Simulation summary

Formula  Symmetry  Functional  Result
Ba2CuO2IBr  I4mm  DFT-r2SCAN  unit cell volume 338.9 Å³; number of formula units Z 2
α-CuInSe2  -  PET-OMat-S (machine-learned potential)  cell volume (Z = 4) 405.8 Å³; volume per atom 25.36 Å³